* CuGeO3(10-11) slab [R-3], outermost layer Cu, subsurface 2 O: r2SCAN depth of empty surface states below the conduction band minimum 0.56 eV, mean in-plane tensile surface stress 0.3 N/m
* Rb2ZnSiTe4 [I-42m]: LDA (remark: doubtful: it includes the strain energy of another functional's geometry) enthalpy of formation -0.56 eV/atom
* IrNpCu2O8 [Cmmm]: r2SCAN+U max. atomic-sphere spin moment ms 1.00 μB
* TiAcRbS4 [P2_1/m]: r2SCAN+rVV10 atomic volume 28.9 Å3/atom
* Be2Zr3B4 [C2/m]: r2SCAN shortest B–B bond length 1.79 Å, shortest Be–B bond length 1.95 Å, shortest Zr–B bond length 2.55 Å
* Ce3K2S6 [C2/m]: HSE06 theoretical smallest direct gap 1.37 eV
* CdYbBaSbP [Cmc2_1]: r2SCAN+rVV10 N_5d(EF) of Ba in states/(eV·Ba atom) 0.016, N_5d(EF) of Yb in states/(eV·Yb atom) 0.012, N_4f(EF) of Yb in states/(eV·Yb atom) 0.87, N_4d(EF) of Cd in states/(eV·Cd atom) 0.001, N_5s(EF) of Sb in states/(eV·Sb atom) 0.00, N_5p(EF) of Sb in states/(eV·Sb atom) 0.010
* La3Ni3Ru [C2/m]: r2SCAN atomic volume 21.9 Å3/atom